{"compound": "tetragonal Li₃NaSiO₄", "space_group": "I4₁/a", "system": "Li monovacancy, crystallographic site 16f, atomic coordinates (0.0, 0.39, 0.32)", "method": "HSE06", "remark": "further charges may be stable", "charge-state transition level (0/-) referenced to the VBM [eV]": 0.84, "charge-state transition level (0/-) under the CBM [eV]": 5.64}
{"compound": "monoclinic ZrHg₃Se₂Br₆", "space_group": "P2₁/c", "method": "r2SCAN+rVV10", "formation energy per atom [eV per atom]": -0.93}
{"compound": "rhombohedral Ba₆SrZrB₆O₁₈", "space_group": "R-3", "system": "Li dopant on a Sr site, at the chemical potential limit most favorable to the defect", "method": "r2SCAN with HSE06 band edges", "remark": "further charges may be stable", "E_form (EF at midgap) [eV]": 0.66}
{"compound": "monoclinic Zn₇Pt₃", "space_group": "C2/m", "method": "r2SCAN", "volume-specific absorption cross-section σ_abs/V of a small sphere in H₂O (400–700 nm) [μm²/μm³]": 23, "volume-specific absorption cross-section σ_abs/V of a small sphere in H₂O (700–1350 nm) [μm²/μm³]": 2.8}
{"compound": "W6Co6C", "space_group": "Fd-3m", "system": "neutral C vacancy, C-rich", "method": "r2SCAN", "formation energy [eV]": 2.58}
{"compound": "CsCl-type ThTe(110)/β-K₂SO₄(001) stack", "method": "r2SCAN+rVV10", "shortest interfacial contact distance [angstrom]": 2.57, "interface dipole Δ [eV]": 3.08}
{"compound": "Z phase (CrNbN)", "system": "uniaxial strain ε = +2% along [001]", "method": "PBEsol", "lowest optical-branch frequency at the BZ center (negative for an imaginary mode) [cm⁻¹]": 136.9}
{"compound": "AgCo5S8", "space_group": "F-43m", "system": "at 300 K", "method": "r2SCAN", "median free path ℓ of the phonons that carry heat [nm]": 170, "median phonon group velocity (heat-carrying modes) [km/s]": 2.9, "median phonon lifetime (heat-carrying modes) [ps]": 52}